Simulation summary

We ran r²SCAN on CuPtF₆ in P1̄, triclinic and found that its elastic stiffness C44 is 20.0 GPa, its elastic stiffness C55 is 29.0 GPa, its elastic stiffness C66 is 18.8 GPa, its elastic stiffness C14 is 1.6 GPa, its elastic stiffness C15 is -7.2 GPa and its elastic stiffness C16 is -3.9 GPa.
When MgIn₅Se₈ in F4̄3m, cubic is calculated with r2SCAN+rVV10, the elastic stiffness C11 is 66.1 GPa, the elastic stiffness C12 is 54.1 GPa and the elastic stiffness C44 is 23.6 GPa.
We ran r²SCAN on Y2ScCrS6 in P21/c and found that its elastic stiffness C44 is 52.8 GPa, its elastic stiffness C55 is 28.4 GPa, its elastic stiffness C66 is 57.3 GPa, its elastic stiffness C15 is -0.2 GPa, its elastic stiffness C25 is 2.3 GPa and its elastic stiffness C35 is -1.8 GPa.
We ran r²SCAN on Ba₃ZnB₅O₁₀(PO₄) in Pmn2₁, orthorhombic and found that its elastic stiffness C44 is 27.1 GPa, its elastic stiffness C55 is 70.1 GPa and its elastic stiffness C66 is 44.1 GPa.